Computed values

r2SCAN meta-GGA predicts that NiMgSi<sub>2</sub> (space group Cmcm) has an interband imaginary permittivity ε″ at 3 eV of 19 and an interband imaginary permittivity ε″ at 5 eV of 11.